DFT results

crystal	space group	method	result
NbNiO₄	C2/m	r2SCAN+U	on-site magnetic moment m_Ni 1.12 μB
TaFe₂Te₃	P2₁/m	r2SCAN+rVV10	on-site magnetic moment m_Ta -0.40 μB